## (001)-oriented Cs<sub>2</sub>CaF<sub>4</sub> surface (space group No. 139)
r²SCAN+rVV10 results
surface ionization energy: 6.4 eV

## NaRhZrO4 (space group Imma), Al on Zr's site
r²SCAN with HSE06 band edges results
remark: further charges may be stable
transition level above valence band (0/-1): 0.60 eV
transition level below conduction band (0/-1): 2.48 eV

## MgCd<sub>3</sub>S<sub>4</sub> (space group No. 215), substitutional Cu on the Mg site (CuMg)
the study of a defect (r²SCAN+rVV10, against HSE06's band edges) results
defect's formation energy in mid-gap, under the growth that favours it: 0.67 eV

## L12 TiAl3 (space group Pm-3m)
LAK results
volume: 16 Å³/atom

## Ca<sub>2</sub>PdPt<sub>4</sub>Sb<sub>3</sub> (space group No. 115)
r2SCAN meta-GGA results
reflectance (450 nm): 39 %
reflectance (550 nm): 47 %
reflectance (633 nm): 54 %
reflectance (650 nm): 54 %

## V<sub>2</sub>W<sub>6</sub>Mo (space group No. 164)
r2SCAN meta-GGA results
volume: 15 Å³/atom

## Be<sub>2</sub>ClF<sub>7</sub> (space group No. 40)
HSE06 hybrid DFT results
calculated band gap: 5.7 eV

## K<sub>3</sub>IrO<sub>4</sub> (space group No. 139)
r2SCAN meta-GGA results
field gradient Vzz (O): -2.35 ×10²¹ V/m²
quadrupole coupling size (O): 1.45 MHz
highest NQR line (O): 0.436 MHz

## B<sub>4</sub>C (space group No. 8), small hole polaron
r2SCAN meta-GGA results
remark: no self-trapped carrier was found
trapping energy: 0.00 eV

## Zr5VAu2 (space group P-4m2)
DFT (PBEsol) results
remark: not the ground state
density of states within about 0.2 eV of the Fermi level: 0.887 states/eV per atom
spin polarisation near the Fermi level: -8.36 %
largest spin moment on one atom: 0.753 μB

## MgZn<sub>3</sub>S<sub>2</sub>Se<sub>2</sub> (space group No. 6)
DFT (PBEsol) results
mean distance from Zn to its 4 nearest neighbours: 2.396 Å
mean distance from Mg to its 4 nearest neighbours: 2.467 Å

## Cd<sub>2</sub>Zn<sub>5</sub>Te<sub>7</sub> (space group No. 160)
r2SCAN meta-GGA results
hole mass (harmonic mean over directions): 0.261 m_e

## Sr<sub>2</sub>CuO<sub>2</sub>(CO<sub>3</sub>) (space group No. 87)
r²SCAN+U results
energy of formation: -2.3 eV/atom

## Zr<sub>4</sub>GaC<sub>2</sub>Bi (space group No. 187)
r2SCAN meta-GGA results
width of hyperbolic range: 0.00 eV
mean interband ε2 from 800 to 2500 nm: 36

## BeAlGaTe<sub>3</sub>Se (space group No. 1)
r2SCAN meta-GGA results
volume: 27 Å³/atom

## K<sub>2</sub>HfH<sub>6</sub> (space group No. 189), substitutional Nb on the Hf site (NbHf), chemical potentials set by the host's decomposition products
r²SCAN with HSE06 band edges results
formation energy with Fermi level at valence band top (charge +1): -1.99 eV
formation energy with Fermi level at valence band top (charge 0): 1.80 eV
formation energy with Fermi level at valence band top (charge -1): 5.95 eV

## Sr2FeHfO6 (space group Fm-3m)
r²SCAN+U results
wavelength (dip in reflectance): 580 nm
reflectance (dip in reflectance): 5 %

## CaAsPN<sub>4</sub> (space group No. 9)
DFT (PBEsol) results
hole mass (harmonic mean over directions): 1.640 m_e
shear modulus (Hill average): 47.51 GPa
Young's modulus (Hill average): 119.5 GPa
highest zone-centre vibration of the computed cell: 1028 cm⁻¹
energy of mixing from CaP2N4 and CaAs2N4 in the Cc structure: 12.3 meV/atom
Poisson's ratio (Hill average): 0.258

## tetragonal scheelite BiVO<sub>4</sub>
HSE06 hybrid DFT results
calculated band gap: 3.3 eV

## Pb<sub>5</sub>Ti<sub>5</sub>O<sub>14</sub> (space group No. 1)
r²SCAN+U results
electron mass (at 12° from [1−10]): 1.2 m_e
electron mass (at 13° from c): 1.9 m_e

## SrCaAlNbO<sub>6</sub> (space group No. 216)
MACE-MPA-0 (machine-learned potential) results
bulk modulus: 168 GPa

## orthorhombic Ag<sub>2</sub>GeS<sub>3</sub>(100)/tetragonal CuAlS<sub>2</sub>(101) interface
r²SCAN+rVV10 with HSE06 band edges results
valence offset (film less substrate): -0.113 eV
conduction offset (film less substrate): -1.63 eV

## InGaSSe (space group P63mc), +0.75% shear strain between [1-100] and [0001]
MACE-MPA-0+D3(BJ) (machine-learned potential) results
lowest optical phonon at the zone centre (negative if imaginary): 20.29 cm⁻¹

## MnCo<sub>2</sub>InN (space group No. 123)
r2SCAN meta-GGA results
site moments (Mn): 2.93 μB
site moments (Co): 1.05 μB
site moments (In): -0.08 μB